Simulation summary

ZnPd2IrSc4 (space group No. 166) by DFT (r2SCAN) -> energy above hull (E_hull) 4 meV per atom, E_coh per atom 4.96 eV atom⁻¹, N(EF) 0.54 per eV per atom, band-structure Sommerfeld coefficient γ_band 10.24 mJ/(mol K²), calculated density 7.62 g/cm^3, energy of formation including the spin-orbit interaction -0.845 eV atom⁻¹
Ir4Sr11O24 (space group No. 88) by DFT (r2SCAN) -> energy above hull (E_hull) 0.0 meV per atom, E_coh per atom 5.19 eV atom⁻¹, N(EF) 0.35 per eV per atom, band-structure Sommerfeld coefficient γ_band 32.4 mJ/(mol K²), calculated density 6.40 g/cm^3, energy of formation including the spin-orbit interaction -2.216 eV atom⁻¹
HfTiN2 (space group P4/mmm) by DFT (r2SCAN) -> energy above hull (E_hull) 46 meV per atom, E_coh per atom 7.04 eV atom⁻¹, N(EF) 0.40 per eV per atom, band-structure Sommerfeld coefficient γ_band 3.76 mJ/(mol K²), calculated density 9.90 g/cm^3, energy of formation including the spin-orbit interaction -1.883 eV atom⁻¹
ZnCuMg2 (space group No. 63) by DFT (r2SCAN) -> energy above hull (E_hull) 66 meV per atom, E_coh per atom 2.29 eV atom⁻¹, N(EF) 0.23 per eV per atom, band-structure Sommerfeld coefficient γ_band 2.20 mJ/(mol K²), calculated density 4.43 g/cm^3
Ga7Cs (space group No. 166) by DFT (r2SCAN) -> energy above hull (E_hull) 0.0 meV per atom, E_coh per atom 2.73 eV atom⁻¹, N(EF) 0.20 per eV per atom, band-structure Sommerfeld coefficient γ_band 3.76 mJ/(mol K²), calculated density 5.60 g/cm^3
Sn2Pd2ZrSc (space group No. 160) by DFT (r2SCAN) -> energy above hull (E_hull) 12 meV per atom, E_coh per atom 4.93 eV atom⁻¹, N(EF) 0.47 per eV per atom, band-structure Sommerfeld coefficient γ_band 6.66 mJ/(mol K²), calculated density 7.54 g/cm^3, energy of formation including the spin-orbit interaction -0.859 eV atom⁻¹
V11Ti2 (space group No. 166) by DFT (r2SCAN) -> energy above hull (E_hull) 107 meV per atom, E_coh per atom 4.57 eV atom⁻¹, N(EF) 1.33 per eV per atom, band-structure Sommerfeld coefficient γ_band 40.8 mJ/(mol K²), calculated density 5.84 g/cm^3
Ni6VNb (space group No. 25) by DFT (r2SCAN) -> energy above hull (E_hull) 16 meV per atom, E_coh per atom 5.11 eV atom⁻¹, N(EF) 0.76 per eV per atom, band-structure Sommerfeld coefficient γ_band 14.40 mJ/(mol K²), calculated density 8.98 g/cm^3